Calculated properties

| crystal | symmetry | functional | result | measured |
|---|---|---|---|---|
| SnPd6Sr2P | R-3m, No. 166 | DFT-r2SCAN | shear modulus 21.6 GPa; Young's modulus 59.9 GPa; Poisson ratio 0.39; density 7.45 g/cm³; hydrostatic bulk modulus 90.4 GPa; universal anisotropy index 2.0 | - |
| Pd3MgO6 | Cmmm, No. 65 | DFT-r2SCAN | shear modulus 68.8 GPa; Young's modulus 185 GPa; Poisson ratio 0.34; density 6.66 g/cm³; hydrostatic bulk modulus 194 GPa; universal anisotropy index 1.8 | - |
| ordered TiSn0.5Si1.5 | Pmmn, No. 59 | DFT-r2SCAN | shear modulus 76 GPa; Young's modulus 186 GPa | - |
| GaGeSe | R-3m, No. 166 | r2SCAN+rVV10 | shear modulus 24.1 GPa; Young's modulus 59.9 GPa; Poisson ratio 0.24; density 5.09 g/cm³; hydrostatic bulk modulus 33.8 GPa; universal anisotropy index 2.0 | - |
| Sn2CuBa | Cmcm, No. 63 | DFT-r2SCAN | shear modulus 29.7 GPa; Young's modulus 74.5 GPa; Poisson ratio 0.25; density 6.64 g/cm³; hydrostatic bulk modulus 49.5 GPa; universal anisotropy index 0.50 | - |
| Sc6As5Te | C2/m, No. 12 | DFT-r2SCAN | shear modulus 60 GPa; Young's modulus 146 GPa | - |
| Cu2InAlSe2S2 | C2 | DFT-r2SCAN | shear modulus 29.0 GPa; Young's modulus 76.7 GPa; Poisson ratio 0.32; density 4.78 g/cm³; hydrostatic bulk modulus 72.7 GPa; universal anisotropy index 0.82 | - |
| Pd2LaP2 | I4/mmm, No. 139 | DFT-r2SCAN | shear modulus 57.4 GPa; Young's modulus 150 GPa; Poisson ratio 0.31; density 7.79 g/cm³; hydrostatic bulk modulus 132 GPa; universal anisotropy index 0.30 | - |
| Os3MnB8 | P63/mmc, No. 194 | DFT-PBEsol | shear modulus 238 GPa; Young's modulus 579 GPa | - |
| Mg3Au4Zn | P4/mmm | DFT-r2SCAN | shear modulus 29.7 GPa; Young's modulus 81.0 GPa; Poisson ratio 0.37; density 11.3 g/cm³; hydrostatic bulk modulus 100 GPa; universal anisotropy index 3.9 | - |
| Ta2VW5 | I4/mmm | DFT-r2SCAN | shear modulus 102 GPa; Young's modulus 272 GPa; Poisson ratio 0.33; density 17.3 g/cm³; hydrostatic bulk modulus 274 GPa; universal anisotropy index 0.13 | - |
| monoclinic dysprosium niobate | - | DFT-r2SCAN | shear modulus 65 GPa; Young's modulus 170 GPa | - |
| PdAuH | R3m | DFT-r2SCAN | shear modulus 19 GPa; Young's modulus 55 GPa | - |
| AuAgPd2 | R3m, No. 160 | DFT-r2SCAN | shear modulus 44 GPa; Young's modulus 122 GPa | - |
| ordered PbZr0.2Ti0.8O3 | Cmm2, No. 35 | DFT-r2SCAN | shear modulus 46 GPa; Young's modulus 117 GPa | - |
| Pb2O(SO4) (monobasic lead sulfate) | C2/m, No. 12 | DFT-r2SCAN | shear modulus 14.9 GPa; Young's modulus 40.3 GPa; Poisson ratio 0.35; density 6.95 g/cm³; hydrostatic bulk modulus 43.9 GPa; universal anisotropy index 6.0 | density 6.92 g/cm³ (lanarkite, given as specific gravity) |